{"compound": "CaSc2O4", "space_group": "Cmcm", "system": "Ca on Sc's site", "method": "r2SCAN with HSE06 band edges", "remark": "further charges may be stable", "transition level above valence band (0/-1) [eV]": 0.86, "transition level below conduction band (0/-1) [eV]": 3.63}
{"compound": "Sr3FeTc2O9", "space_group": "P-3m1, trigonal", "method": "r2SCAN+U", "largest spin moment within a sphere [μB]": 3.93}
{"compound": "amorphous In12As26Te62", "method": "r2SCAN+rVV10", "remark": "a learned potential made the glass", "harmonic heat capacity (500 K) [J/(g K)]": 0.220, "harmonic heat capacity (600 K) [J/(g K)]": 0.220}
{"compound": "double perovskite Sr2CrSbO6", "space_group": "C2/m, monoclinic", "system": "neutral Cr vacancy, chromium-rich environment", "method": "r2SCAN+U", "change of net moment [μB]": 4}
{"compound": "Ga3AlN4", "space_group": "Cm, monoclinic", "method": "r²SCAN", "electrons per atom (filled shells, N 2p)": 4.3, "band centre from the valence band top (filled shells, N 2p) [eV]": -2.70}
{"compound": "Pd7SnSi2", "space_group": "I4/mmm, tetragonal", "method": "r²SCAN", "mean Bader basin volume (Pd) [Å³]": 17.0, "mean Bader basin volume (Sn) [Å³]": 16.0, "mean Bader basin volume (Si) [Å³]": 10.2}
{"compound": "CsLuCdTe3", "space_group": "Cmcm, orthorhombic", "method": "r2SCAN+rVV10", "energy above hull [meV/atom]": 0.0, "cohesive energy [eV/atom]": 3.61, "density [g/cm³]": 6.16, "formation energy with spin-orbit coupling [eV/atom]": -1.232, "measured": "density 6.106 g/cm³ (orthorhombic, X-ray density)"}
{"compound": "beta-SnSe", "space_group": "Cmcm, orthorhombic", "method": "r2SCAN+rVV10", "percent change of axes for 1 percent of volume (a)": 0.20, "percent change of axes for 1 percent of volume (b)": 0.53, "percent change of axes for 1 percent of volume (c)": 0.27}
{"compound": "RuNiCu", "space_group": "Imm2, orthorhombic", "system": "[010] axis strained by +2.4%, remaining dimensions unchanged", "method": "PET-OMAD-S (machine-learned potential)", "energy relative to the unstrained cell [meV/atom]": 5.617, "uniaxial stress, positive in tension [GPa]": 6.183}
{"compound": "AcSCl", "space_group": "F-43m, cubic", "method": "r²SCAN", "mean electronic relative permittivity": 4.323, "long-wavelength refractive index (mean over directions)": 2.079, "birefringence (extraordinary less ordinary index)": 0.000}
{"compound": "CuHgMn2O6", "space_group": "C2/m, monoclinic", "method": "r2SCAN+U", "shear modulus [GPa]": 37, "Young's modulus [GPa]": 97}
{"compound": "Zn7STe6", "space_group": "I-4m2, tetragonal", "method": "Stillinger-Weber (force field)", "lowest optical phonon at the zone centre (negative if imaginary) [cm⁻¹]": 33.82}
{"compound": "Hf2TiNiPd3As4", "space_group": "Pm, monoclinic", "method": "r²SCAN", "plasma frequency [eV]": 0.78, "rms Fermi velocity [×10⁵ m/s]": 2.29, "resistivity times mean free path [×10⁻¹⁶ Ω m²]": 196, "lowest plasma frequency [eV]": 0.54, "highest plasma frequency [eV]": 1.01, "resistivity times mean free path along best axis [×10⁻¹⁶ Ω m²]": 114}
{"compound": "NbSn2S6", "space_group": "P-31m, trigonal", "system": "nanosheet, 1 monolayer", "method": "r2SCAN+D3(BJ)", "cleavage energy [J/m2]": 0.31}
{"compound": "LiCoN", "space_group": "Pnma, orthorhombic", "method": "r²SCAN", "density [g/cm³]": 4.39, "energy above competing phases [meV/atom]": 14, "cohesive energy [eV/atom]": 3.95}
{"compound": "Y5Co2Sn", "space_group": "I4/mcm, tetragonal", "method": "r²SCAN", "mean Bader charge (Y) [e]": 1.33, "mean Bader charge (Co) [e]": -2.06, "mean Bader charge (Sn) [e]": -2.52}